r2SCAN+rVV10 run on Zn2BiTlCl8 [R-3] finished: E_above_hull = 37 meV atom⁻¹, cohesive energy = 2.87 eV per atom, mass density = 4.38 g cm⁻³, ΔHf (incl. SOC) = -1.251 eV per atom
r2SCAN+rVV10 run on K2Rb3CsI6 [C2/m] finished: E_above_hull = 15 meV atom⁻¹, cohesive energy = 2.86 eV per atom, mass density = 3.53 g cm⁻³, ΔHf (incl. SOC) = -1.691 eV per atom